At the HSE06 with spin–orbit coupling level, p-type conduction in Pb₂OF₂ in P4₂/nmc shows a thermopower at 300 K for a doping level of 1e+18 cm⁻³ of 715 μV K⁻¹, a thermopower at 300 K for a doping level of 1e+19 cm⁻³ of 517 μV K⁻¹, a thermopower at 300 K for a doping level of 1e+20 cm⁻³ of 322 μV K⁻¹ and a thermopower at 300 K for a doping level of 1e+21 cm⁻³ of 148 μV K⁻¹.
At the r2SCAN+rVV10 level, MgRh₂O₄(100) covered by iron rhodium (100) (remark: this method failed a lab check: work of separation) shows a W_sep of 4.14 J m-2.